Computed values

compound  space group  system  method  remark  result
ScFeCoSi2  I-4m2  -  r²SCAN  -  colour CIELAB (L*) 70; colour CIELAB (a*) 5; colour CIELAB (b*) 1; colour CIELAB (C*) 5
ordered Cs₀.₅Rb₁.₅AgBi  Pm  -  r2SCAN shifted to the HSE06 gap + SOC  -  calculated onset above band gap 0.40 eV; onset of direct absorption at 10 per μm 1.87 eV; direct absorption at 589 nm 23 per μm; efficiency of an ideal solar cell 0.5 μm thick by direct absorption 21.6 %
cadmium stannate  Pbam  mobile electrons  HSE06 + SOC  -  Seebeck coefficient at 900 K (doping 1e+18 per cm³) -434 μV/K; Seebeck coefficient at 900 K (doping 1e+19 per cm³) -242 μV/K; Seebeck coefficient at 900 K (doping 1e+20 per cm³) -87 μV/K
TaN (101̄0) [P6̄2m] deposited on Cu (111), fit 2  -  -  r2SCAN+rVV10  -  work of separation 3.11 J/m²; shortest distance across 2.12 Å; contact potential -0.397 eV
A15 Ti3Ir  Pm-3n  (321) surface  r²SCAN  -  work function 3.66 eV
β-strontium orthosilicate  P2₁/c  C_{O} defect, Wyckoff 4e, x = 0.35, y = 0.23, z = 0.82  r2SCAN with HSE06 band edges  further charges may be stable  transition level above valence band (+4/+2) 2.01 eV; transition level below conduction band (+4/+2) 4.33 eV; transition level above valence band (+2/0) 2.43 eV; transition level below conduction band (+2/0) 3.91 eV; transition level above valence band (0/-1) 3.56 eV; transition level below conduction band (0/-1) 2.77 eV
WC (101̄1) deposited on Cu₂ZnSiS₄ (010)  -  -  r2SCAN+rVV10  -  shortest distance across 1.95 Å; interface dipole -0.41 eV
NaYTe4O10  P42/nbc  on the r2SCAN structure  r2SCANh  -  calculated band gap 4.45 eV
LiBa₂NbO₆ (lithium barium niobium oxide)  Fm3̄m  -  r²SCAN  -  volume 13.9 Å³ per atom
HfRhIn intermetallic  Cmcm  -  r²SCAN  -  energy of formation -0.64 eV per atom
Ti₃Al (0001) deposited on BaTe (100)  -  -  r2SCAN+rVV10  this method failed a lab check: work of separation  work of separation 1.21 J/m²
zinc diselenite  Pbcn  evaluated at temperature T = 300 K  r²SCAN  -  lattice thermal conductivity 2.0 W/(m K); isotopically pure lattice thermal conductivity 2.0 W/(m K); lattice thermal conductivity in 100 nm grains 1.7 W/(m K); lattice thermal diffusivity 0.83 mm²/s; isochoric heat capacity 2.40 MJ/(m³ K); heat capacity weighted anharmonic linewidth percent of frequency 3.5
Rh₇Pt₂ intermetallic  P3̄1m  -  r²SCAN  -  states at the Fermi level per eV per atom of its element (Rh 4d) 1.57; states at the Fermi level per eV per atom of its element (Pt 5d) 1.00
RbCrF5  Pmc21  -  r2SCAN+U  -  energy above hull 0.0 meV/atom; density 3.59 g/cm³
FeO₇P₂  P2₁  -  r2SCAN+U  -  Curie Weiss temperature -347 K
Ca₃Pd₃Ga₈ intermetallic  Immm  -  r²SCAN  -  calculated band gap 0.00 eV
Zr₂Ni (211) deposited on BaAu₂P₄ (001)  -  -  r2SCAN+rVV10  -  shortest distance across 2.25 Å
AlBiO₈P₂  C2/m  -  r²SCAN  -  shear modulus 69.4 GPa; Young's modulus 172 GPa; Poisson ratio 0.24; density 5.04 g/cm³; hydrostatic bulk modulus 101 GPa; universal anisotropy index 0.64
cesium hexabromobismuthate(III)  Fm3̄m  -  r²SCAN  -  calculated smallest direct gap 3.850 eV
Pb₂CoPaS₅ (lead cobalt protactinium sulfide)  Cmc2₁  -  r²SCAN  -  volume 23.8 Å³ per atom
platinum cobaltate delafossite  -  -  r²SCAN  -  energy of formation -1.08 eV per atom
NaAgNpBr₆ (sodium silver neptunium bromide)  P3̄1c  -  r2SCAN+rVV10  -  net moment 0.33 μB per atom
RhNi₂Al₃ intermetallic  P3̄m1  -  r2SCAN+rVV10  -  energy of formation -0.79 eV per atom
KCrOsO₆ (potassium chromium osmium oxide)  P312  (112̄0) face, slab thickness = 7.6 Å  HSEsol  not the ground state; doubtful: this k-mesh is coarse for a metal  surface electron affinity 5.66 eV
tantala  Cm  N_{O} defect, under growth conditions most conducive to the defect, on the 2a site at (0.32, 0, 0.16)  r2SCAN with HSE06 band edges  further charges may be stable  formation energy with Fermi level in mid gap 2.51 eV
AsNiO₄  I4₁md  -  r2SCAN+U and HSE06  -  largest longitudinal e 1.74 C/m²; largest longitudinal d 7.7 pC/N; largest shear d 10.6 pC/N; size of hydrostatic d 3.7 pC/N; largest longitudinal g 44.9 mV m/N; largest thickness coupling k2 4.2 %
GeSc2STe3  R3m  -  r²SCAN  doubtful: it includes the strain energy of another functional's geometry  energy of formation -1.16 eV per atom
Ta2W4CN5  P3m1  -  r²SCAN  -  density of states within about 0.4 eV of the Fermi level 0.323 states/eV per atom
bismuth niobium tellurium oxide glass (Bi₀.₁₆Nb₀.₁₅Te₀.₆₉O₁.₉₉₅)  -  -  r2SCAN+rVV10  a learned potential made the glass  electronic dielectric constant 4.73; static dielectric constant 30.1
ZrTi₅Zn₆ intermetallic  Immm  -  r²SCAN  -  net moment 0.00 μB per atom
tantalum oxyphosphate  Pnma  V_{O} defect, 4a site at (0, 0, 0)  r2SCAN with HSE06 band edges  further charges may be stable; By its imaginary polar vibration the perfect crystal would distort at 0 K, and these numbers are for the undistorted form  unpaired electrons (charge +2) 0.00; unpaired electrons (charge +1) 1; unpaired electrons (charge 0) 0.00
AlCr5Se8  F-43m  -  r²SCAN  -  mean on site force constant (Al) 138 N/m; mean on site force constant (Cr) 148 N/m; mean on site force constant (Se) 129 N/m